Computed values

Formula & Symmetry & Functional & Remark & Result \\
\hline
rhombohedral Al$_7$P$_3$As$_2$Sb$_2$ & R3m & PBEsol & - & cell volume (hexagonal axes, 42 atoms) 987.3 Å³; volume per atom 23.51 Å³ \\
tetragonal EuPdPtAs$_2$ & P4/nmm & MACE-MPA-0 (machine-learned potential) & - & cell volume 199.3 Å³; number of atoms in the cell 10 \\
rhombohedral Na$_3$Dy$_3$PaS$_8$ & R-3m & r2SCAN & - & cell volume (hexagonal axes, Z = 3) 1100 Å³; volume per atom 24.44 Å³ \\
rhombohedral IrNi$_2$AgO$_6$ & R3 & r2SCAN & doubtful & cell volume (hexagonal axes, Z = 3) 318.4 Å³ \\
monoclinic Cd$_2$Ta$_2$O$_7$ & C2/m & PBEsol & - & cell volume 340.6 Å³; number of atoms in the cell 22 \\
triclinic KS$_2$F$_9$ & P-1 & r2SCAN+rVV10 & - & cell volume (24 atoms) 338.9 Å³ \\
monoclinic Cd$_2$VO$_3$(PO$_4$) & Cm & r2SCAN & - & cell volume (Z = 2) 291.5 Å³ \\
orthorhombic Li$_3$AlP$_2$ & Ibam & r2SCAN & - & cell volume (24 atoms) 396.0 Å³ \\